Calculated properties

Crystal, Space group, Functional, Result
Zn4MnSe5, Cm, r2SCAN meta-GGA, K/G 2.40; compressional wave velocity 4.37 km s⁻¹; shear wave velocity 2.26 km s⁻¹; average sound velocity 2.53 km s⁻¹; Debye temperature (Θ_D) 264 K; theoretical minimum κ_L 0.61 W m-1 K-1
"junction between MgSSe (62.5% Se) and HgCdS (25% Hg), (001) orientation, at the in-plane lattice constant of InP", -, HSE06 + SOC, CBO (Hg0.25Cd0.75S − MgS0.375Se0.625) -1.603 eV; VBO (MgS0.375Se0.625 − Hg0.25Cd0.75S) -0.481 eV; calculated band gap of MgS0.375Se0.625 3.686 eV; calculated band gap of Hg0.25Cd0.75S 1.602 eV